Calculated properties

Within r2SCAN+rVV10, BaYAgTe₂Se (C2/m, monoclinic) is found to have a bulk elastic modulus of 42 GPa. Within r2SCAN, AuCd-type MoPt is found to have a bulk elastic modulus of 296 GPa.